r2SCAN+rVV10 run on F-43m AlAs(110) on P-3m1 SrMg2As2(0001) finished: work of separation (WoS) = 0.77 J m⁻², shortest interfacial contact distance = 2.50 angstrom, interface dipole potential step ΔV = 1.46 eV
r²SCAN run on GaIn4Mg3 (C2/m, No. 12) finished: optical absorption per unit volume of a small spherical particle in water between 400 and 700 nm = 5.5 μm²/μm³, optical absorption per unit volume of a small spherical particle in water between 700 and 1350 nm = 2.3 μm²/μm³
GGA-PBEsol run on HfGeS4 (I41/a) finished: lowest zone-centre optic mode frequency (negative when imaginary) = 82.75 1/cm
LDA run on Ba2IrNZn (P4/mmm, No. 123), uniaxial [110] strain of +2% finished: DOS near EF (about ±0.2 eV) = 0.496 states/eV per atom